DFT results

Task: estimate the r2SCAN result for Ba3RhO5 (P4/mbm).
Answer: calculated band gap 0.34 eV